DFT results

amorphous Al53B40Si7 oxide by r²SCAN+rVV10 (remark: a learned potential made the glass) => electronic dielectric constant 2.45, static dielectric constant 5.70
Ba5BiGa2 (I4/mcm) by r2SCAN => quadrupole coupling size (Bi) 134 MHz, highest NQR line (Bi) 22.3 MHz
Bi4Mn3ScO12 (C2) by r²SCAN+U => formation energy -1.92 eV per atom
C14H10CuN2O11Sr (P-1) by r²SCAN+rVV10 => electrons per atom (filled shells, N 2p) 3.4, band centre from the valence band top (filled shells, N 2p) -4.89 eV, electrons per atom (filled shells, H 1s) 0.5, band centre from the valence band top (filled shells, H 1s) -6.50 eV